## Na2MgSiO4 (space group Pna21)
DFT (r2SCAN) results
Na phonon band center: 200 1/cm
Mg phonon band center: 374 1/cm
Si phonon band center: 584 1/cm
O phonon band center: 473 1/cm

## LiSc3Ru2 (space group P4/mmm)
DFT (r2SCAN) results
net spin moment: 0.00 Bohr magnetons per atom